{"formula": "Al4AuPt", "sg": "P4/mmm", "xc": "r2SCAN", "interband part of Im ε(ω) at a photon energy of 3 eV": 2.3, "interband part of Im ε(ω) at a photon energy of 5 eV": 7.1}
{"formula": "CuPtRuNb", "sg": "Pmmm", "xc": "r2SCAN", "interband part of Im ε(ω) at a photon energy of 3 eV": 26, "interband part of Im ε(ω) at a photon energy of 5 eV": 8.9}
{"formula": "GaZn6Ca12", "sg": "Im-3", "xc": "r2SCAN", "interband part of Im ε(ω) at a photon energy of 3 eV": 4.5, "interband part of Im ε(ω) at a photon energy of 5 eV": 3.0}
{"formula": "Al2GaSc2", "sg": "Amm2", "xc": "r2SCAN", "interband part of Im ε(ω) at a photon energy of 3 eV": 15, "interband part of Im ε(ω) at a photon energy of 5 eV": 10}
{"formula": "AuPt2Hf2", "sg": "P4/mbm", "xc": "r2SCAN", "interband part of Im ε(ω) at a photon energy of 3 eV": 13, "interband part of Im ε(ω) at a photon energy of 5 eV": 10}
{"formula": "Ti2Hf2C3", "sg": "C2/m", "xc": "r2SCAN", "interband part of Im ε(ω) at a photon energy of 3 eV": 12, "interband part of Im ε(ω) at a photon energy of 5 eV": 8.9}
{"formula": "CuIr4Sc5", "sg": "P4/mmm", "xc": "r2SCAN", "interband part of Im ε(ω) at a photon energy of 3 eV": 7.7, "interband part of Im ε(ω) at a photon energy of 5 eV": 17}
{"formula": "Mo2Ta5Ti5", "sg": "C2/m", "xc": "r2SCAN", "interband part of Im ε(ω) at a photon energy of 0.5 eV": 147, "interband part of Im ε(ω) at a photon energy of 0.75 eV": 82, "interband part of Im ε(ω) at a photon energy of 1 eV": 51, "interband part of Im ε(ω) at a photon energy of 1.25 eV": 31, "interband part of Im ε(ω) at a photon energy of 1.5 eV": 23, "interband part of Im ε(ω) at a photon energy of 2 eV": 14}